We ran PET-MAD-S 1.6 (machine-learned potential) on Na2NiZnO4 [P2/m] (+1.2% uniaxial strain along [100]) and found that its frequency of the lowest Γ-point optical mode (negative values denote imaginary frequencies) is 134.2 cm⁻¹. When MgGeSb2 [I-42d] is calculated with r2SCAN+rVV10, the average volume per atom is 31.0 Å3/atom. We ran r2SCAN+U on buergerite (NaFe3Al6Si6O30B3F) and found that its energy above the hull (EAH) is 14 meV/atom and its ρ is 3.34 g/cm^3. Experimentally, it has a density of 3.3 g/cm³ (buergerite (tourmaline), average for natural mineral). When La3RuAl3Sn2 [P-62m] is calculated with r²SCAN, the E_f is -0.70 eV atom⁻¹. We ran r2SCAN shifted to the HSE06 gap on Ta2CeBa2N6 [I4/mmm, No. 139] and found that its calculated onset–gap separation (E_onset − E_gap) is 0.29 eV, its photon energy at which the direct absorption coefficient reaches 10 μm⁻¹ is 2.12 eV, its direct optical absorption coefficient α at λ = 589 nm is 10 per μm and its ideal solar cell efficiency η (thickness L = 0.5 μm, direct absorption) is 19.9 %. We ran r2SCAN+rVV10 on AlHo4Se2(130) [Cmcm, No. 63] and found that its WF is 3.35 eV. We ran HSE on Cd2SrRb2S4 [C2/m, No. 12] (+2% biaxial strain in the (001) plane) and found that its calculated Eg is 2.65 eV. We ran GGA-PBEsol on PbSrP [P4/nmm, No. 129] (at 1.5 GPa) and found that its average volume per atom is 28.1 Å3/atom. When CsPb2F5 [I4/mmm] is calculated with r2SCAN+rVV10, the basal-plane hole effective mass is 0.70 m₀. When AgIn2Ga [Cm] (on the lattice of AgIn2Sn) is calculated with HSE, the calculated Eg is 0.00 eV. When CuRhTi4 [P4/mmm, No. 123] is calculated with r²SCAN, the ħω_p (intraband, unscreened) is 3.35 eV, the unscreened plasma energy (minimum over polarisation directions) is 2.14 eV, the lowest plasmon energy ħω_pl is 11.43 eV, the solar absorptance of an opaque sample is 40 %, the visible transmittance T_vis at a film thickness of 10 nm is 16 % and the hyperbolic bandwidth is 0.00 eV. We ran PBEsol+DMFT at 600 K with a fixed double counting on BeFeB [Pnma, No. 62] (double counting: fixed, bands: pbesol, kelvin: 600) and found that its minimum of the magnetic-ion character at the VBM and at the CBM (DMFT, 0 if gapless or if the gap is set by a wide band) is 0.00 %.